Calculated properties

With HSE06, we obtain for Sn2B3N3F4 (#1) a cell volume V (Z = 1) of 187.7 Å³.

Calculations on AlInPt (#216) with r²SCAN yield a cell volume V of 235.9 Å³ and a number of atoms in the cell of 12.

Calculations on Rh5Sc2Si3 (#36) with r²SCAN yield a cell volume V (40 atoms) of 588.0 Å³.

With HSE03, we obtain for W5Ta2Nb (#6) a cell volume V of 131.7 Å³, a number of atoms in the cell of 8 and a volume per atom of 16.46 Å³.

With WC, we obtain for GaNi2Zn (#123) a cell volume V (4 atoms) of 47.13 Å³.

Calculations on PdCs2TeSe (#26) with AM05 yield a cell volume V (10 atoms) of 351.3 Å³.

Calculations on SnSi4C5 (#8) with GFN1-xTB (tight binding) yield a cell volume V of 232.0 Å³ and a number of atoms in the cell of 20.

With r²SCAN, we obtain for Cs2LiNF6 (Fm-3m) a cell volume V (Z = 4) of 601.6 Å³ and a volume per atom of 15.04 Å³.

Calculations on BiSnInAu3 (#146) with OFR2 yield a cell volume V (hexagonal axes, 18 atoms) of 410.4 Å³.

With BEEF-vdW, we obtain for RuNbCN (Amm2) a cell volume V of 171.1 Å³ and a number of formula units Z of 4.

Calculations on Ga2CaAsPO7 (#146) with PBEsol yield a cell volume V (hexagonal axes) of 537.9 Å³, a number of formula units Z of 3 and a volume per atom of 14.94 Å³.

Calculations on LaAu3 (#123) with PET-OMAD-S (machine-learned potential) yield a cell volume V of 87.36 Å³, a number of atoms in the cell of 4 and a volume per atom of 21.84 Å³.

With r²SCAN, we obtain for Sr5BaO6 (C2/m) a cell volume V (24 atoms) of 428.5 Å³.

With PET-OMat-S (machine-learned potential), we obtain for In4Co (#221) a cell volume V (Z = 1) of 125.5 Å³.

Calculations on Ru2Y2GeSi (#31) with PBE yield a cell volume V of 221.3 Å³ and a number of formula units Z of 2.

Calculations on Sb6MoO12 (R-3) with HSE06 yield a cell volume V (hexagonal axes, Z = 3) of 980.5 Å³.

With MACE-MPA-0 (machine-learned potential), we obtain for RhNi5Mo4Mg2 (#139) a cell volume V (Z = 2) of 325.0 Å³ and a volume per atom of 13.54 Å³.

With PET-MAD-S 1.6 (machine-learned potential), we obtain for GaIn4N5 (#71) a cell volume V of 239.7 Å³ and a number of formula units Z of 2.

Calculations on Ag10YCa (#47) with r²SCAN yield a cell volume V (Z = 1) of 246.1 Å³.

With r²SCAN, we obtain for ScW4B (Cmcm) a cell volume V of 355.9 Å³ and a number of atoms in the cell of 24.

Calculations on Al2GaBP4 (#25) with PBEsol+D3(BJ) yield a cell volume V (8 atoms) of 140.9 Å³.

Calculations on BPS4 (I-4) with SevenNet-0+D3(BJ) (machine-learned potential) yield a cell volume V (12 atoms) of 219.1 Å³.

With rVV10, we obtain for CsSnI3 (Pnma) (remark: it relaxed far from the starting structure) a cell volume V (20 atoms) of 926.6 Å³ and a volume per atom of 46.33 Å³.

With vdW-DF2, we obtain for ZnSc4P4S (R3m) a cell volume V (hexagonal axes, Z = 3) of 786.4 Å³.

With LDA, we obtain for Ga3InCa2P4 (#156) a cell volume V (10 atoms) of 207.5 Å³ and a volume per atom of 20.75 Å³.

Calculations on Ga3In2As3Sb2 (#160) with r2SCAN+SOC yield a cell volume V (hexagonal axes) of 825.9 Å³, a number of formula units Z of 3 and a volume per atom of 27.53 Å³.

Calculations on SnMgHo (#139) with r²SCAN yield a cell volume V (12 atoms) of 301.4 Å³ and a volume per atom of 25.12 Å³.

With r2SCAN+SOC, we obtain for BiInF4 (C2/c) a cell volume V (Z = 4) of 466.9 Å³ and a volume per atom of 19.45 Å³.

With LDA, we obtain for ZnMgO2 (#74) a cell volume V (32 atoms) of 295.3 Å³ and a volume per atom of 9.227 Å³.

With r²SCAN, we obtain for AuCu3O4 (#187) a cell volume V (Z = 1) of 89.60 Å³.

Calculations on Heusler Co2FeSn (Fm-3m) with PBEsol yield a cell volume V of 205.6 Å³, a number of atoms in the cell of 16 and a volume per atom of 12.85 Å³.

With PET-OMAD-S (machine-learned potential), we obtain for AlGa2B2P5 (#160) a cell volume V (hexagonal axes, Z = 3) of 496.5 Å³.